DFT results

- W2MoTe4Se2 (P3m1): HSE06 theoretical E$_g$ (direct) 0.73 eV, theoretical band gap with SOC 0.40 eV, theoretical smallest same-k valence-to-conduction gap with SOC 0.40 eV
- cubic InK$_2$NpO$_6$ (Fm$\bar{3}$m): HSE06 theoretical E$_g$ (direct) 2.88 eV, theoretical band gap with SOC 2.43 eV, theoretical smallest same-k valence-to-conduction gap with SOC 2.46 eV